Li5Pt6P6 in Im-3m was studied in PBEsol, quasi-harmonic to first order, at constant pressure, with the electrons' part, if any, where its PBEsol specific heat at constant pressure at 300 K equals 389 J/(mol K). Within PBEsol, quasi-harmonic to first order, at constant pressure, with the electrons' part, if any, YBe4Al4P8 in P-3m1 is found to have a PBEsol specific heat at constant pressure at 300 K of 348 J/(mol K). PmRu2P2 in I4/mmm was studied in PBEsol, quasi-harmonic to first order, at constant pressure, where its PBEsol specific heat at constant pressure at 300 K equals 114.5 J/(mol K). Within PBEsol, quasi-harmonic to first order, at constant pressure, BaPb(BO3)2 in R-3 is found to have a PBEsol specific heat at constant pressure at 300 K of 170 J/(mol K). Within PBEsol, quasi-harmonic to first order, at constant pressure, with the electrons' part, if any, CuHf2S4 in Fd-3m is found to have a PBEsol specific heat at constant pressure at 300 K of 161.0 J/(mol K). TiP2OS6 in Fdd2 was studied in PBEsol, quasi-harmonic to first order, at constant pressure, with the electrons' part, if any, where its PBEsol specific heat at constant pressure at 300 K equals 204 J/(mol K). Within PBEsol, quasi-harmonic to first order, at constant pressure, LiSi2P3 in Imm2 is found to have a PBEsol specific heat at constant pressure at 300 K of 121.8 J/(mol K). Rb2PtC2 in P-3m1 was studied in PBEsol, quasi-harmonic to first order, at constant pressure, with the electrons' part, if any, where its PBEsol specific heat at constant pressure at 300 K equals 106.0 J/(mol K). Measurements on Al (Fm-3m) find a heat capacity of 24.3 J/(mol K) (300 K). Within PBEsol, quasi-harmonic to first order, at constant pressure, Al in Fm-3m is found to have a PBEsol specific heat at constant pressure at 300 K of 24.0 J/(mol K). NbV2 in Fd-3m was studied in PBEsol, quasi-harmonic to first order, at constant pressure, where its PBEsol specific heat at constant pressure at 300 K equals 72.3 J/(mol K). Within PBEsol, quasi-harmonic to first order, at constant pressure, with the electrons' part, if any, rock-salt YbSe in Fm-3m is found to have a PBEsol specific heat at constant pressure at 300 K of 50.4 J/(mol K). Within PBEsol, quasi-harmonic to first order, at constant pressure, with the electrons' part, if any, Nb5B3C in Cmcm is found to have a PBEsol specific heat at constant pressure at 300 K of 175.5 J/(mol K).